| Formula | Space group | Method | Result |
|---|---|---|---|
| SnSiGe2 | P-4m2 | GFN1-xTB (tight binding) | volume of the unit cell 203.4 Å³; number of atoms in the cell 8 |
| Fe2Co4AlGe | P4/nmm | r2SCAN | conventional cell volume (Z = 2) 183.0 Å³; volume per atom 11.44 Å³ |
| Hf3ZrSn2 | P-4m2 | r2SCAN+SOC | unit-cell volume 134.6 Å³; number of formula units Z 1 |
| Li2Ca6Sc4O11 | Pmmm | r2SCAN | volume of the conventional unit cell (23 atoms) 293.0 Å³ |